W3MoFe8 (space group #156) was studied in r2SCAN meta-GGA, where its energy above hull equals 136 meV/atom, its cohesive energy equals 5.44 eV/atom, its states at Fermi level equals 0.67 per eV per atom, its unenhanced Sommerfeld coefficient equals 19.1 mJ/(mol K²), its density equals 11.71 g/cm³ and its formation energy with spin-orbit coupling equals 0.140 eV/atom.
Within r2SCAN+rVV10, AuInTe2 (space group #156) is found to have an energy above hull of 68 meV/atom, a cohesive energy of 3.08 eV/atom, a states at Fermi level of 0.18 per eV per atom, an unenhanced Sommerfeld coefficient of 1.72 mJ/(mol K²), a density of 7.27 g/cm³ and a formation energy with spin-orbit coupling of -0.202 eV/atom.
Within r2SCAN meta-GGA, Ag14ZnSi (space group Amm2) is found to have an energy above hull of 62 meV/atom, a cohesive energy of 2.84 eV/atom, a states at Fermi level of 0.30 per eV per atom, an unenhanced Sommerfeld coefficient of 11.4 mJ/(mol K²) and a density of 9.83 g/cm³.
Within r2SCAN+rVV10, a-Ge19S32Sb49 (remark: a learned potential made the glass) is found to have a vibrational entropy at 300 K of 4.74 k_B per atom and a zero-point energy of 28.7 meV/atom.
Within r2SCAN meta-GGA, Zr3Fe20B6 (space group #225) is found to have an energy above hull of 137 meV/atom, a cohesive energy of 5.28 eV/atom, a states at Fermi level of 0.56 per eV per atom, an unenhanced Sommerfeld coefficient of 38.0 mJ/(mol K²) and a density of 7.46 g/cm³.
Ta4Rh5 (space group #139) was studied in r2SCAN meta-GGA, where its energy above hull equals 24 meV/atom, its cohesive energy equals 7.10 eV/atom, its states at Fermi level equals 0.79 per eV per atom, its unenhanced Sommerfeld coefficient equals 16.74 mJ/(mol K²), its density equals 14.75 g/cm³ and its formation energy with spin-orbit coupling equals -0.544 eV/atom.
Ba7Te5Se (space group #63) was studied in r2SCAN+rVV10, where its energy above hull equals 90 meV/atom, its cohesive energy equals 4.27 eV/atom, its states at Fermi level equals 0.30 per eV per atom, its unenhanced Sommerfeld coefficient equals 9.1 mJ/(mol K²), its density equals 4.96 g/cm³ and its formation energy with spin-orbit coupling equals -1.900 eV/atom.
Within r2SCAN meta-GGA, Y4Ru2In5 (space group #10) is found to have an energy above hull of 65 meV/atom, a cohesive energy of 4.22 eV/atom, a states at Fermi level of 0.66 per eV per atom, an unenhanced Sommerfeld coefficient of 17.1 mJ/(mol K²) and a density of 7.08 g/cm³.
Ta2PdPt9 (space group P4/mmm) was studied in r2SCAN meta-GGA, where its energy above hull equals 6 meV/atom, its cohesive energy equals 6.49 eV/atom, its states at Fermi level equals 0.58 per eV per atom, its unenhanced Sommerfeld coefficient equals 16.3 mJ/(mol K²), its density equals 19.86 g/cm³ and its formation energy with spin-orbit coupling equals -0.547 eV/atom.
Within r2SCAN meta-GGA, Lu3Cu4Ge4 (space group #71) is found to have an energy above hull of 0.0 meV/atom, a cohesive energy of 4.64 eV/atom, a states at Fermi level of 0.18 per eV per atom, an unenhanced Sommerfeld coefficient of 4.7 mJ/(mol K²) and a density of 9.70 g/cm³.
Within r2SCAN meta-GGA, Hf3FeCo8 (space group #160) is found to have an energy above hull of 47 meV/atom, a cohesive energy of 5.35 eV/atom, a states at Fermi level of 0.65 per eV per atom, an unenhanced Sommerfeld coefficient of 18.4 mJ/(mol K²), a density of 11.19 g/cm³ and a formation energy with spin-orbit coupling of -0.223 eV/atom.
MnTaTe4 (space group #164) was studied in r2SCAN+rVV10, where its energy above hull equals 36 meV/atom, its cohesive energy equals 4.02 eV/atom, its states at Fermi level equals 0.47 per eV per atom, its unenhanced Sommerfeld coefficient equals 6.66 mJ/(mol K²), its density equals 7.56 g/cm³ and its formation energy with spin-orbit coupling equals -0.383 eV/atom.